Computed values

We ran r2SCAN meta-GGA on the wurtz-stannite Cu$_{2}$MgSe$_{4}$Si(010) surface (outermost layer 2 Se, subsurface 2 Cu, from the bulk band edges) and found that its surface ionization energy is 5.04 eV.

We ran HSE06 hybrid DFT on the (010) surface plane of tin thiohypodiphosphate (Sn$_{2}$P$_{2}$S$_{6}$) [#7] (outermost layer half a plane of S, subsurface half a plane of S and SnP, from the bulk band edges) and found that its surface ionization energy is 6.39 eV.